## Mo₂Ru₃RhSi₂ in #107
r2SCAN+SOC results
volume of the conventional unit cell: 215.0 Å³
number of atoms in the cell: 16

## W₂Mo₃S₄Se₆ in #8
rVV10 results
volume of the conventional unit cell: 607.8 Å³
number of formula units Z: 2
volume per atom: 20.26 Å³

## Co₂Pd in #164
PET-OMat-S (machine-learned potential) results
volume of the conventional unit cell: 37.67 Å³
number of atoms in the cell: 3

## TiSi4C5 in I-4
GFN1-xTB (tight binding) results
volume of the conventional unit cell (Z = 2): 226.7 Å³

## AgSnF₅ in #15
DFT (r2SCAN) results
volume of the conventional unit cell (Z = 4): 462.0 Å³
volume per atom: 16.50 Å³

## CoPtGa2Te6 in R3
r2SCAN+rVV10 results
volume of the conventional unit cell (hexagonal axes, Z = 3): 774.3 Å³

## Sr5Tl3 in I4/mcm
DFT (r2SCAN) results
volume of the conventional unit cell: 1259 Å³
number of atoms in the cell: 32

## Ni₂Pd₆CuAu₃Al₆ in #38
DFT (r2SCAN) results
volume of the conventional unit cell: 509.8 Å³
number of atoms in the cell: 36

## CdZnO₂ in #156
DFT (r2SCAN) results
volume of the conventional unit cell: 56.24 Å³
number of formula units Z: 1

## CsClF2 in C2/m
DFT (r2SCAN) results
volume of the conventional unit cell: 227.8 Å³
number of formula units Z: 2

## In3Al2PSb4 in C2
PET-OMAD-S (machine-learned potential) results
volume of the conventional unit cell: 601.4 Å³
number of atoms in the cell: 20

## LaBiAl₂O₆ in #155
SevenNet-l3i5 (machine-learned potential) results
volume of the conventional unit cell (hexagonal axes): 332.7 Å³
number of formula units Z: 3

## potassium aluminate (KAlO₂) in #194
r2SCAN+D3(BJ)-ATM results
volume of the conventional unit cell (8 atoms): 88.26 Å³

## K3Au3Sb2 in R-3m
PET-MAD-S 1.6 (machine-learned potential) results
volume of the conventional unit cell (hexagonal axes, 24 atoms): 734.5 Å³

## HgNb₂ in #194
DFT-PBEsol results
volume of the conventional unit cell (6 atoms): 109.2 Å³

## Mg₄CuGa in #97
DFT (LDA) results
volume of the conventional unit cell: 216.2 Å³
number of atoms in the cell: 12

## Ca₄GeSi in #26
DFT (r2SCAN) results
volume of the conventional unit cell: 331.9 Å³
number of formula units Z: 2

## BaAl2PbO6 in P4/mmm
DFT-PBE results
volume of the conventional unit cell: 115.8 Å³
number of formula units Z: 1
volume per atom: 11.58 Å³

## full-Heusler VFe₂Al
PET-OMat-S (machine-learned potential) results
volume of the conventional unit cell: 185.4 Å³
number of atoms in the cell: 16
volume per atom: 11.59 Å³

## Zr₂FeCu₃ in #166
DFT-PBEsol results
remark: doubtful
volume of the conventional unit cell (hexagonal axes, 18 atoms): 254.4 Å³
volume per atom: 14.13 Å³

## HgMn₂O₄ in #15
DFT-PBE results
volume of the conventional unit cell (28 atoms): 353.6 Å³
volume per atom: 12.63 Å³

## BaCa₂Ru₂O₇ in #36
r2SCAN+rVV10 results
volume of the conventional unit cell (48 atoms): 608.2 Å³

## thallium hexafluoroarsenate (TlAsF₆) in #148
DFT (r2SCAN) results
volume of the conventional unit cell (hexagonal axes, 24 atoms): 363.8 Å³
volume per atom: 15.16 Å³

## SrTiNb₂N₅ in #71
DFT (r2SCAN) results
volume of the conventional unit cell (Z = 4): 477.4 Å³
volume per atom: 13.26 Å³